| Formula | Space group | Case | Theory | Remark | Result |
|---|---|---|---|---|---|
| TlYbO2 | R-3m, #166 | - | hybrid DFT (HSE06) | - | volume 16.1 Å³ per atom |
| Ag6TeO6 (silver orthotellurate) | R-3, #148 | electron carriers | r2SCAN + SOC | The undoped crystal's own electrons and holes change the coefficient by 10 μV/K or more up to 10¹⁹ per cm³ at 600 K and up to 10¹⁹ at 900 K, and the second set's often at heavier doping and lower temperature too. Those values hang on the gap, and on giving electrons and holes the same relaxation time. r2SCAN usually makes a gap too narrow. HSE06 gives these bands a gap of 1.20 eV | thermoelectric power (TEP) at 600 K with doping of 1e+18 per cubic centimetre -222 uV/K; thermoelectric power (TEP) at 600 K with doping of 1e+19 per cubic centimetre -285 uV/K; thermoelectric power (TEP) at 600 K with doping of 1e+20 per cubic centimetre -140 uV/K |
| MgGa3 | I4/mmm | - | DFT (r2SCAN) | - | free-carrier plasma frequency 9.67 eV; rms electron group velocity at EF 14.1 ×10⁵ m/s; ρλ 7.73 ×10⁻¹⁶ Ω m²; minimum plasma frequency 9.64 eV; highest plasma frequency ωp in any direction 9.72 eV; product of resistivity and electron mean free path along the most favourable axis 7.60 ×10⁻¹⁶ Ω m² |
| Ca3Al5 | P63/mmc | - | DFT (r2SCAN) | - | average QTAIM charge of Ca 1.29 e; average QTAIM charge of Al -0.78 e |